| Formula | Symmetry | Theory | Average Bader volume of Sn [Å^3] | Average Bader volume of Si [Å^3] | Average Bader volume of P [Å^3] |
|---|---|---|---|---|---|
| orthorhombic SnSiP3 | Pnma | DFT (r2SCAN) | 20.2 | 9.5 | 25.6 |